[HSE06+D3(BJ)] Zr3SSe5 (P3m1, No. 156), +1% biaxial strain in the (0001) plane: lowest ω_opt(Γ) (< 0 if imaginary) = 27.82 cm^-1
[DFT (r2SCAN)] CrB-type yttrium monosilicide, -1.6% uniaxial strain along [100]: lowest ω_opt(Γ) (< 0 if imaginary) = 156.0 cm^-1
[DFT (r2SCAN)] IrSnTe (P21/c): lowest ω_opt(Γ) (< 0 if imaginary) = 70.61 cm^-1
[DFT (PBEsol)] CsKNa2S2 (P4mm): lowest ω_opt(Γ) (< 0 if imaginary) = 71.19 cm^-1, relative permittivity ε_r (electronic contribution, averaged over directions) = 3.820, average κ_L at 300 K = 0.832 W/(m·K), phonon thermal conductivity perpendicular to the c-axis at 300 K = 1.002 W/(m·K), κ_ph ∥ c at 300 K = 0.491 W/(m·K), isotropic average of the lattice thermal conductivity tensor at 300 K in the absence of isotopic disorder = 0.832 W/(m·K)
[PET-OMat-S (machine-learned potential)] LiTaIrAl (F-43m): lowest ω_opt(Γ) (< 0 if imaginary) = 170.3 cm^-1
[rVV10] AlBN2 (Pm, No. 6): lowest ω_opt(Γ) (< 0 if imaginary) = 270.1 cm^-1
[HISS] Cu2InAlS4 (I-42m, No. 121), -1.5% uniaxial strain along [001]: lowest ω_opt(Γ) (< 0 if imaginary) = 80.33 cm^-1
[DFT (r2SCAN)] Sn3Ge2SiN8 (R3m, No. 160), at 1.5 GPa: lowest ω_opt(Γ) (< 0 if imaginary) = 95.86 cm^-1, average κ_L at 300 K = 20.82 W/(m·K), phonon thermal conductivity perpendicular to the c-axis at 300 K = 19.31 W/(m·K), κ_ph ∥ c at 300 K = 23.84 W/(m·K), isotropic average of the lattice thermal conductivity tensor at 300 K in the absence of isotopic disorder = 21.64 W/(m·K)
[DFT (r2SCAN)] BaAl2Zn2 (I4/mmm, No. 139): lowest ω_opt(Γ) (< 0 if imaginary) = 106.3 cm^-1
[MACE-MPA-0 (machine-learned potential)] Co4PtFe4 (I4/mmm, No. 139): lowest ω_opt(Γ) (< 0 if imaginary) = 105.5 cm^-1
[DFT (PBEsol)] Fe2CrCSn (P4/mmm, No. 123), +3% uniaxial strain along [001], other dimensions held: lowest ω_opt(Γ) (< 0 if imaginary) = 79.34 cm^-1
[hybrid DFT (HSE06)] RaS2 (C2/c, No. 15), +1.6% biaxial strain in the (001) plane: lowest ω_opt(Γ) (< 0 if imaginary) = 50.30 cm^-1
[PET-OMat-S (machine-learned potential)] TaMo6 (R-3m, No. 166): lowest ω_opt(Γ) (< 0 if imaginary) = 146.1 cm^-1
[SevenNet-0 (machine-learned potential)] Ti2CoIr3 (R-3m): lowest ω_opt(Γ) (< 0 if imaginary) = -42.84 cm^-1
[DFT (PBEsol)] pyrochlore calcium pyrotantalate: lowest ω_opt(Γ) (< 0 if imaginary) = 52.02 cm^-1, relative permittivity ε_r (electronic contribution, averaged over directions) = 4.928, long-wavelength refractive index n_∞ averaged over polarisation directions = 2.220, refractive index difference n_e − n_o = 0.000
[PET-OMat-S (machine-learned potential)] Rb4Li2BiSb (Amm2, No. 38), +1.5% uniaxial strain along [001]: lowest ω_opt(Γ) (< 0 if imaginary) = 37.26 cm^-1